First-principles data

Within r2SCAN+U, scaled to measurement, calcium zirconium borate [R$\bar{3}$, No. 148] is found to have a r²SCAN+U emission energy E$_{em}$ of Mn²⁺ of 2.24 eV. Within r2SCAN+U, scaled to measurement, sinhalite (AlMgBO$_{4}$) is found to have a r²SCAN+U emission energy E$_{em}$ of Mn²⁺ of 1.82 eV. Within r2SCAN+U, scaled to measurement, ZnCa$_{4}$O$_{5}$ [R$\bar{3}$m, No. 166] is found to have a r²SCAN+U emission energy E$_{em}$ of Mn²⁺ of 1.68 eV. CaSbF$_{5}$ [Cc, No. 9] was studied in r2SCAN+U, scaled to measurement, where its r²SCAN+U emission energy E$_{em}$ of Mn²⁺ equals 2.07 eV.